formula  space group  functional  result
KNa4H5  C2/m  r2SCAN shifted to the HSE06 gap  onset of direct absorption at 1 per μm 4.64 eV; theoretical onset above band gap 0.14 eV; onset of direct absorption at 10 per μm 5.16 eV; direct absorption at 589 nm 0.00 per μm; efficiency of an ideal solar cell 0.5 μm thick by direct absorption 0.0 %
vanadium trifluoride oxide  P1  r2SCAN+rVV10  hole mass (at 15° from [110]) 5.7 m_e; hole mass (at 21° from [01−1]) 18 m_e; hole mass (at 18° from [1−1−1]) 44 m_e